Simulation summary

Within r2SCAN, Na$_{5}$Cm$_{4}$Si$_{4}$O$_{17}$ (I$\bar{4}$) is found to have a total magnetic moment of 27 μB per formula unit and a magnetization of 0.83 T.

MnCmSe3 (Cmcm) was studied in r2SCAN, where its total magnetic moment equals 11 μB per formula unit, its magnetization equals 1.13 T and its spin polarisation at the Fermi level equals 100 %.